Calculated properties

## V3SiC (Cmcm)
r2SCAN meta-GGA results
unit cell volume: 229.0 Å³
number of atoms in the cell: 20
volume per atom: 11.45 Å³